Calculated properties

PdRhFe (1 0 0) in P4/nmm, no. 129, film thickness 4.0 Å / LDA (remark: doubtful: it includes the strain energy of another functional's geometry) / surface formation energy: 2.79 J/m²